Simulation summary

Q: What does DFT-r2SCAN give for Y6Mg23Sb (Fm-3m)?
A: The average Bader charge of Y is 1.33 e, the average Bader charge of Mg is -0.26 e and the average Bader charge of Sb is -2.11 e.

Task: estimate the DFT-HSE06 result for CsPaIrO6 (Imma).
Answer: calculated direct gap E_g^dir 1.62 eV

Q: What does DFT-r2SCAN give for Sc2RhAg (P4/mmm)?
A: The interband ε_2 at 0.5 eV is 44, the interband ε_2 at 0.75 eV is 33, the interband ε_2 at 1 eV is 21, the interband ε_2 at 1.25 eV is 14, the interband ε_2 at 1.5 eV is 9.4 and the interband ε_2 at 2 eV is 6.5.

Q: What does r2SCAN+rVV10 give for TaV2S6 (P-1)?
A: The Ta 5d orbital occupancy per atom is 3.6, the V 3d orbital occupancy per atom is 3.7, the band center ε_3d − E_F of occupied V states is -2.68 eV, the S 3p orbital occupancy per atom is 4.5 and the band center ε_3p − E_F of occupied S states is -3.45 eV.

Q: What does r2SCAN+rVV10 with HSE06 band edges give for N vacancy in C12H16CaK2N12O16 (C2/m) (site 4g at 0 0.15 0) (remark: further charges may be stable)?
A: The emission linewidth at 300 K for electron capture by the +1 charge state is 0.96 eV.

Task: estimate the DFT-r2SCAN result for CaAs2 (P21/m) (remark: without LO-TO splitting).
Answer: highest phonon wavenumber at q = 0 (without LO–TO splitting) 256 cm^-1

Q: What does r2SCAN with HSE06 band edges give for N_S in wurtzite zinc(II) sulfide (in the growth limit that most favours this defect) (remark: further charges may be stable)?
A: The defect formation energy with E_F halfway between the VBM and CBM is 1.48 eV.

Q: What does r2SCAN+rVV10 with HSE06 band edges give for monolayer arsenene on RuAl(110) (remark: the sheet didn't stay whole; this method failed a lab check: a barrier's change between two contacts, against spectra)?
A: The Φ_Bn is 0.878 eV and the Φ_Bp is 1.23 eV.

Task: estimate the DFT-r2SCAN result for a-Ir39Ni52Ta9 (remark: a learned potential made the glass; some cells are partly ordered).
Answer: harmonic lattice specific heat C_V at 100 K 0.130 J/g·K, harmonic lattice specific heat C_V at 150 K 0.164 J/g·K, harmonic lattice specific heat C_V at 200 K 0.179 J/g·K, harmonic lattice specific heat C_V at 250 K 0.188 J/g·K, harmonic lattice specific heat C_V at 300 K 0.193 J/g·K and harmonic lattice specific heat C_V at 400 K 0.198 J/g·K

Q: What does DFT-r2SCAN give for AgTi3Se6 (R-3)?
A: The real part of the dielectric function at 633 nm is 4.1 and the imaginary part of the dielectric function at 633 nm is 8.6.

Q: What does r2SCAN+rVV10 give for MgCdSe2 (R3m)?
A: The E_above_hull is 15 meV atom⁻¹, the atomization energy per atom is 3.22 eV atom⁻¹ and the crystallographic density D_x is 4.50 g/cm^3.

Q: What does DFT-r2SCAN give for Zr2Mo (Cmcm)?
A: The bandwidth of hyperbolic dispersion is 0.00 eV and the average interband ε₂ between 800 and 2500 nm is 49.

Q: What does DFT (LDA) give for neutral V_Sr in strontium disulfide (SrS2) (C2/c) (24-site supercell)?
A: The total spin moment per cell is 0.002 μ_B and the maximum local spin moment is 0.000 μ_B.

Task: estimate the DFT-HSE06 result for Rb2LaBiTe3S (Pm).
Answer: mixing energy relative to Rb2LaBiTe4 and Rb2LaBiS4 in the P2/m structure 5.345 meV atom⁻¹

Q: What does r2SCAN+rVV10 with HSE06 band edges give for R-3m Bi2GeTe4(0001) on P42/mnm GeO2(100)?
A: The valence band offset (Bi2GeTe4 relative to GeO2) is 3.78 eV.

Task: estimate the r2SCAN+rVV10 result for Ba3PuSe7 (Imm2).
Answer: average Bader charge of Ba 1.44 e, average Bader charge of Pu 1.84 e and average Bader charge of Se -0.88 e